Calculated properties

compound  space group  functional  conventional cell volume [Å³]  number of atoms in the cell
monoclinic Ag8 Al3  C2/m, #12  EAM (force field)  370.7  22